Calculated properties

We ran revPBE+D3 on tetragonal BiOCl (remark: the highest of several in any direction) and found that its LO(Γ) frequency is 518 cm-1.
When orthorhombic MoO$_{3}$ is calculated with GGA-PBEsol (remark: the highest of several in any direction), the LO(Γ) frequency is 1039 cm-1.